Computed values

Q: What does r2SCAN+U shifted to the HSE06 gap give for ZnMnCr2F8 (C2/m)?
A: The refractive index n along [010] at λ = 589 nm is 1.53, the principal refractive index at 589 nm (29° from a) is 1.55 and the principal index of refraction at λ = 589 nm with vibration direction 24° from c is 1.58.

Task: estimate the r2SCAN shifted to the HSE06 gap result for Ac2CdOsO8 (P-1, triclinic).
Answer: refractive index n at 13° from [010] (λ = 589 nm) 3.19, principal refractive index at 589 nm (19° from a) 3.62 and principal refractive index at 589 nm (axis nearly normal to the ab plane) 4.05

Task: estimate the r2SCAN shifted to the HSE06 gap result for Sr2YCu3O6 (P4/mmm, tetragonal).
Answer: ordinary-ray index of refraction at a wavelength of 589 nm 2.41 and n (E ∥ c, λ = 589 nm) 2.00

Q: What does r2SCAN+rVV10 shifted to the HSE06 gap give for Rb2CoTiS4 (Fddd, orthorhombic)?
A: The refractive index for 589 nm light polarised parallel to the a-axis is 2.44, the refractive index n along [010] at λ = 589 nm is 2.06 and the n (E ∥ c, λ = 589 nm) is 2.02.

Q: What does r2SCAN shifted to the HSE06 gap give for AgRhSe2 (C2/m, monoclinic)?
A: The refractive index nearly perpendicular to (100) at a wavelength of 589 nm is 3.19, the principal index of refraction at λ = 589 nm with vibration direction 4° from c is 4.72 and the refractive index n along [010] at λ = 589 nm is 4.80.

Q: What does r2SCAN+rVV10 shifted to the HSE06 gap give for PuB2O6 (C2, monoclinic)?
A: The principal refractive index at 589 nm (51° from a) is 1.75, the refractive index n along [010] at λ = 589 nm is 1.80 and the principal index of refraction at λ = 589 nm with vibration direction 32° from c is 1.91.

Q: What does r2SCAN+rVV10 shifted to the HSE06 gap give for Rb2ScPuS4 (P2/m, monoclinic)?
A: The principal refractive index at 589 nm (axis nearly normal to the ab plane) is 2.19, the refractive index n along [010] at λ = 589 nm is 2.48 and the principal refractive index at 589 nm (3° from a) is 2.51.

Task: estimate the r2SCAN shifted to the HSE06 gap result for ScNbIr2Bi2 (Pmn2_1, orthorhombic).
Answer: refractive index for 589 nm light polarised parallel to the a-axis 5.38, refractive index n along [010] at λ = 589 nm 5.57 and n (E ∥ c, λ = 589 nm) 5.60

Q: What does r2SCAN+rVV10 shifted to the HSE06 gap give for Cs2ReO2S2 (C2/c)?
A: The principal index of refraction at λ = 589 nm with vibration direction 3° from c is 1.19, the refractive index n along [010] at λ = 589 nm is 1.39 and the refractive index nearly perpendicular to (100) at a wavelength of 589 nm is 1.92.

Q: What does r2SCAN shifted to the HSE06 gap give for stannite-type Cu2MnGeSe4?
A: The ordinary-ray index of refraction at a wavelength of 589 nm is 3.25 and the n (E ∥ c, λ = 589 nm) is 3.69.

Q: What does r2SCAN+rVV10 shifted to the HSE06 gap give for KAuBr2Cl2 (C2/c, monoclinic)?
A: The refractive index at 589 nm normal to the bc plane is 2.30, the n (E ∥ c, λ = 589 nm) is 2.55 and the refractive index n along [010] at λ = 589 nm is 2.90.

Q: What does r2SCAN+U shifted to the HSE06 gap give for FeV(PO4)2F2 (P-1, triclinic)?
A: The refractive index n at 44° from [010] (λ = 589 nm) is 1.97, the refractive index n at 49° from [010] (λ = 589 nm) is 2.42 and the principal refractive index at 589 nm (28° from a) is 2.73.

Q: What does r2SCAN shifted to the HSE06 gap give for LiPSeS2 (C2/m, monoclinic)?
A: The principal index of refraction at λ = 589 nm with vibration direction 19° from c is 2.46, the refractive index n along [010] at λ = 589 nm is 2.46 and the principal refractive index at 589 nm (14° from a) is 2.77.

Q: What does r2SCAN shifted to the HSE06 gap give for Ag2Nb4O11 (Cc, monoclinic)?
A: The principal refractive index at 589 nm (6° from a) is 2.36, the refractive index n along [010] at λ = 589 nm is 2.43 and the principal refractive index at 589 nm (axis nearly normal to the ab plane) is 2.51.

Task: estimate the r2SCAN+rVV10 shifted to the HSE06 gap result for C23H14N2 (P21).
Answer: refractive index n along [010] at λ = 589 nm 1.76, principal refractive index at 589 nm (5° from a) 2.18 and principal refractive index at 589 nm (axis nearly normal to the ab plane) 2.98